Calculated properties

| Formula | Space group | Method | Remark | Result |
|---|---|---|---|---|
| CaY$_{5}$S$_{6}$ | #12 | DFT-r2SCAN | - | elastic constant (C44) 75.6 GPa; elastic constant (C55) 76.9 GPa; elastic constant (C66) 54.2 GPa; elastic constant (C15) -31.8 GPa; elastic constant (C25) 32.3 GPa; elastic constant (C35) -0.3 GPa |
| NbVMo$_{4}$ | #123 | DFT-r2SCAN | - | elastic constant (C11) 442 GPa; elastic constant (C12) 144 GPa; elastic constant (C13) 148 GPa; elastic constant (C33) 427 GPa; elastic constant (C44) 77.2 GPa; elastic constant (C66) 81.7 GPa |
| LiEuBi | #62 | r2SCAN+rVV10 | - | elastic constant (C11) 63.2 GPa; elastic constant (C12) 19.2 GPa; elastic constant (C13) 16.6 GPa; elastic constant (C22) 78.9 GPa; elastic constant (C23) 23.6 GPa; elastic constant (C33) 58.1 GPa |
| BP$_{4}$S$_{3}$Br$_{3}$ | #11 | r2SCAN+rVV10 | - | elastic constant (C44) 7.9 GPa; elastic constant (C55) 9.3 GPa; elastic constant (C66) 7.5 GPa; elastic constant (C15) 1.4 GPa; elastic constant (C25) -1.6 GPa; elastic constant (C35) -2.2 GPa |
| MgTiZn | P4/nmm | DFT-r2SCAN | - | elastic constant (C11) 87.9 GPa; elastic constant (C12) 53.7 GPa; elastic constant (C13) 45.2 GPa; elastic constant (C33) 107 GPa; elastic constant (C44) 63.0 GPa; elastic constant (C66) 66.5 GPa |
| TiPtGa | #194 | DFT-r2SCAN | - | elastic constant (C11) 321 GPa; elastic constant (C12) 164 GPa; elastic constant (C13) 108 GPa; elastic constant (C33) 198 GPa; elastic constant (C44) 40.6 GPa |
| Pb$_{5}$V$_{3}$O$_{12}$Cl | #176 | DFT-r2SCAN | - | elastic constant (C11) 71.0 GPa; elastic constant (C12) 22.9 GPa; elastic constant (C13) 42.9 GPa; elastic constant (C33) 103 GPa; elastic constant (C44) 25.0 GPa |
| C$_{4}$H$_{12}$Cl$_{4}$N$_{2}$Pt | #64 | r2SCAN+rVV10 | - | elastic constant (C11) 36.7 GPa; elastic constant (C12) 8.4 GPa; elastic constant (C13) 7.9 GPa; elastic constant (C22) 27.7 GPa; elastic constant (C23) 18.3 GPa; elastic constant (C33) 38.7 GPa |
| Ba$_{13}$Au$_{2}$ | #2 | DFT-r2SCAN | - | elastic constant (C11) 17.4 GPa; elastic constant (C12) 4.6 GPa; elastic constant (C13) 4.7 GPa; elastic constant (C22) 16.7 GPa; elastic constant (C23) 6.0 GPa; elastic constant (C33) 17.3 GPa |
| Y(HSeO$_{3}$)(SeO$_{3}$)·2H$_{2}$O | #19 | r2SCAN+rVV10 | - | elastic constant (C44) 15.2 GPa; elastic constant (C55) 11.0 GPa; elastic constant (C66) 21.7 GPa |
| Mg$_{4}$VO$_{5}$ | #87 | r2SCAN+U | - | elastic constant (C11) 338 GPa; elastic constant (C12) 86.9 GPa; elastic constant (C13) 87.2 GPa; elastic constant (C33) 337 GPa; elastic constant (C44) 132 GPa; elastic constant (C66) 129 GPa |
| TcO$_{2}$F$_{3}$ | #2 | r2SCAN+rVV10 | - | elastic constant (C45) 2.3 GPa; elastic constant (C46) -0.6 GPa; elastic constant (C56) -1.9 GPa |
| TlAuBr3 | Cmc21 | r2SCAN+rVV10 | elastically unstable | elastic constant (C11) 81.3 GPa; elastic constant (C12) 9.6 GPa; elastic constant (C13) 14.8 GPa; elastic constant (C22) 24.6 GPa; elastic constant (C23) 22.0 GPa; elastic constant (C33) 26.7 GPa |
| MgZr$_{2}$Ga$_{2}$ | #127 | DFT-r2SCAN | - | elastic constant (C11) 177 GPa; elastic constant (C12) 47.4 GPa; elastic constant (C13) 88.5 GPa; elastic constant (C33) 141 GPa; elastic constant (C44) 108 GPa; elastic constant (C66) 92.2 GPa |
| Ba$_{2}$N$_{2}$S | #15 | r2SCAN+rVV10 | - | elastic constant (C46) -15.2 GPa |
| Hg$_{3}$BeTe$_{4}$ | #215 | r2SCAN+rVV10 | - | elastic constant (C11) 61.2 GPa; elastic constant (C12) 40.1 GPa; elastic constant (C44) 23.9 GPa |
| NbAlB$_{4}$ | #71 | DFT-r2SCAN | - | elastic constant (C11) 584 GPa; elastic constant (C12) 118 GPa; elastic constant (C13) 90.8 GPa; elastic constant (C22) 608 GPa; elastic constant (C23) 116 GPa; elastic constant (C33) 376 GPa |
| ordered CdSnSb$_{1.5}$P$_{0.5}$ | #5 | r2SCAN+rVV10 | - | elastic constant (C44) 28.4 GPa; elastic constant (C55) 19.4 GPa; elastic constant (C66) 30.8 GPa; elastic constant (C15) -7.4 GPa; elastic constant (C25) 0.9 GPa; elastic constant (C35) 7.6 GPa |
| Fe$_{5}$CuAl$_{6}$ | #65 | DFT-r2SCAN | - | elastic constant (C11) 203 GPa; elastic constant (C12) 121 GPa; elastic constant (C13) 98.2 GPa; elastic constant (C22) 206 GPa; elastic constant (C23) 94.5 GPa; elastic constant (C33) 194 GPa |
| C$_{8}$H$_{24}$Cl$_{2}$N$_{2}$O | #15 | r2SCAN+rVV10 | - | elastic constant (C44) 4.6 GPa; elastic constant (C55) 11.3 GPa; elastic constant (C66) 3.5 GPa; elastic constant (C15) 3.4 GPa; elastic constant (C25) 2.5 GPa; elastic constant (C35) 6.3 GPa |
| Y$_{4}$Ni$_{3}$Ru | #123 | DFT-r2SCAN | - | elastic constant (C11) 178 GPa; elastic constant (C12) 51.7 GPa; elastic constant (C13) 59.7 GPa; elastic constant (C33) 163 GPa; elastic constant (C44) 36.8 GPa; elastic constant (C66) 35.3 GPa |
| C$_{18}$H$_{14}$N$_{2}$O$_{4}$ | #2 | r2SCAN+rVV10 | - | elastic constant (C24) -26.2 GPa; elastic constant (C25) 20.7 GPa; elastic constant (C26) -35.8 GPa; elastic constant (C34) -3.8 GPa; elastic constant (C35) 4.3 GPa; elastic constant (C36) -5.2 GPa |
| ScMgSb | P4/nmm | DFT-r2SCAN | - | elastic constant (C11) 93.0 GPa; elastic constant (C12) 16.6 GPa; elastic constant (C13) 43.4 GPa; elastic constant (C33) 132 GPa; elastic constant (C44) 27.9 GPa; elastic constant (C66) 28.7 GPa |
| Ti$_{3}$Co$_{2}$Rh | #123 | DFT-r2SCAN | - | elastic constant (C11) 260 GPa; elastic constant (C12) 139 GPa; elastic constant (C13) 126 GPa; elastic constant (C33) 290 GPa; elastic constant (C44) 82.1 GPa; elastic constant (C66) 82.9 GPa |